1. CaNiIn [C2/m]: r²SCAN smallest nickel–nickel separation d_min 2.44 Å, NN Ni–In separation 2.60 Å, NN Ca–Ni separation 2.71 Å
2. RbGaSnTe3 [Cmcm]: r2SCAN+rVV10 NN Ga–Te separation 2.60 Å, NN Sn–Te separation 3.09 Å, NN Rb–Te separation 3.69 Å
3. calcite-type VBO3 [R-3c]: r2SCAN+U NN B–O separation 1.38 Å, NN V–O separation 2.03 Å
4. Ag5GaAl6 [C2/m]: r²SCAN NN Ag–Al separation 2.76 Å, NN Ga–Al separation 2.78 Å
5. ordered Mg0.5Zn0.5S [Pmn21]: r²SCAN NN Zn–S separation 2.34 Å, NN Mg–S separation 2.43 Å
6. CdSb2S3Br2 [C2/m]: r2SCAN+rVV10 NN Sb–S separation 2.46 Å, NN Cd–S separation 2.61 Å, NN Cd–Br separation 2.71 Å
7. Sr2La6Cu3TiO16 [Cmmm]: r2SCAN+U NN Ti–O separation 1.90 Å, NN Cu–O separation 1.91 Å, NN La–O separation 2.29 Å, NN Sr–O separation 2.60 Å
8. WRu4Al3 [I4/mmm]: r²SCAN NN Ru–Al separation 2.59 Å, NN W–Ru separation 2.61 Å